Computed values

CaIrSi [P4/nmm] by r2SCAN -> resistivity times mean free path along worst axis 18.3 ×10⁻¹⁶ Ω m²
PuOs3B2 [P6/mmm] by r2SCAN -> interband ε2 (0.5 eV) 81, interband ε2 (0.75 eV) 59, interband ε2 (1 eV) 43, interband ε2 (1.25 eV) 35, interband ε2 (1.5 eV) 27, interband ε2 (2 eV) 16
Ba3InGa2O8 [C2/m] by r2SCAN -> electrons per atom (filled shells, Ba 5p) 5.9, band centre from the valence band top (filled shells, Ba 5p) -10.47 eV, electrons per atom (filled shells, In 5s) 0.5, band centre from the valence band top (filled shells, In 5s) -5.07 eV, electrons per atom (filled shells, In 5p) 0.8, band centre from the valence band top (filled shells, In 5p) -3.00 eV
ZnWN2 [P63/mmc], at 600 K by r2SCAN -> frequency below which heat is carried in 100 nm grains (50%) 152 cm-1, frequency below which heat is carried in 100 nm grains (90%) 246 cm-1
Sc5As4Se [Immm] by r2SCAN -> elastic constant (C11) 171 GPa, elastic constant (C12) 33.9 GPa, elastic constant (C13) 68.2 GPa, elastic constant (C22) 210 GPa, elastic constant (C23) 33.6 GPa, elastic constant (C33) 169 GPa
BiPt3O8 [P63mc], at 600 K by r2SCAN -> median speed (heat carriers along the best direction) 2.0 km/s, median lifetime (heat carriers along the best direction) 15 ps
Sn2SeS [Pmn21], at 300 K by r²SCAN+rVV10 -> median speed (heat carriers along the best direction) 1.3 km/s, median lifetime (heat carriers along the best direction) 7.8 ps
Ba6Au2Al [Fmmm] by r²SCAN+rVV10 -> energy above hull 24 meV/atom, cohesive energy 3.14 eV/atom, density 5.47 g/cm³, formation energy with spin-orbit coupling -0.386 eV/atom